PbInCrCl6 (No. 149) by r²SCAN+U+rVV10 => electrons per atom (filled shells, Cr 3d) 4.5, band centre from the valence band top (filled shells, Cr 3d) -3.01 eV, electrons per atom (filled shells, Cl 3p) 5.4, band centre from the valence band top (filled shells, Cl 3p) -2.86 eV